DFT results

LiMgPdSn-type CoFeGaMn | DFT-r2SCAN | ΔE_f: -0.07 eV/atom
MnNiSe₂ in P-4m2 | DFT-HSE06 (remark: doubtful: it includes the strain energy of another functional's geometry) | ΔE_f: 0.16 eV/atom
IrNiW₂ in P4/mmm | DFT-PBEsol | ΔE_f: -0.12 eV/atom
AlAsIn₄N₄ in Imm2 | DFT-PBEsol | ΔE_f: -0.08 eV/atom
Be₄PoTe₄Zn in R3m | DFT-r2SCAN | ΔE_f: -0.40 eV/atom
TaNbW4 in P-3m1 | DFT-HSE06 (remark: doubtful: it includes the strain energy of another functional's geometry) | ΔE_f: -0.07 eV/atom
KO₃PdPr in C2/m | DFT-r2SCAN | ΔE_f: -2.12 eV/atom
O₁₄STe₄Tm₂ in P-1 | DFT-r2SCAN | ΔE_f: -1.94 eV/atom